At the DFT (r2SCAN) level, rhombohedral AgBiIn<sub>4</sub>S<sub>8</sub> (silver bismuth indium sulfide) in R3m, rhombohedral shows a directionally averaged high-frequency permittivity of 7.64.
At the r2SCAN+rVV10 and r2SCAN level, tetragonal BaSrZrS<sub>4</sub> (barium strontium zirconium sulfide) in I4mm, tetragonal shows a directionally averaged high-frequency permittivity of 6.47.
At the DFT (r2SCAN) level, YAgSnS4 in Imma shows a directionally averaged high-frequency permittivity of 7.58.